First-principles data

crystal & symmetry & system & functional & remark & top zone-centre optical mode [1/cm] \\
\hline
isokite (MgCaPO$_4$F) & - & - & PBEsol & without LO-TO splitting & 1043 \\
GaAl3SbAs3 & R3m & -2.4% uniaxial strain along [1-100] & r²SCAN & without LO-TO splitting & 373 \\
lanthanum cobalt boride LaCo$_2$B$_2$ & I4/mmm & -1% biaxial strain in the (001) plane & HSE06 & without LO-TO splitting & 630 \\
AlInPSb & P222$_1$ & - & HSEsol & without LO-TO splitting & 381 \\
intermetallic Ti$_2$ZnSn & I4/mmm & - & MACE-MPA-0 (machine-learned potential) & without LO-TO splitting & 244 \\
CaNi$_2$FeP$_3$O$_{12}$ & Imma & - & r2SCAN+U & without LO-TO splitting & 1115 \\
Tl2H2I3Br & Fmm2 & +1% biaxial strain in the (001) plane & HISS & without LO-TO splitting & 1812 \\
titanium tantalum carbide Ti$_7$TaC$_8$ & Fm$\bar{3}$m & - & r²SCAN & without LO-TO splitting & 792 \\
MgPt2Si2 & C2/m & - & PET-OMAD-S (machine-learned potential) & without LO-TO splitting & 409 \\
copper tin chloride CuSnCl$_3$ & Pm & - & PBEsol & without LO-TO splitting & 269 \\
BiGa2AlO6 & C2/c & - & r²SCAN & has imaginary modes; without LO-TO splitting & 907 \\
barium manganese tin antimonide BaMnSnSb & Cmcm & - & MACE-MPA-0 (machine-learned potential) & without LO-TO splitting & 205 \\
intermetallic Ni$_2$AuZn & I4/mmm & - & PBEsol & without LO-TO splitting & 244 \\
tetragonal zirconium titanium silver nitride (ZrTi2AgN) & No. 123 & +1% uniaxial deformation along [110] & HSE06 & without LO-TO splitting & 618 \\
alpha-MgH$_2$ & - & at 3 GPa & PET-OMAD-S (machine-learned potential) & without LO-TO splitting & 1574 \\
intermetallic RuRh$_2$Pt & I$\bar{4}$m2 & +1.5% uniaxial strain along [001], other dimensions held & PET-OMat-S (machine-learned potential) & without LO-TO splitting & 192 \\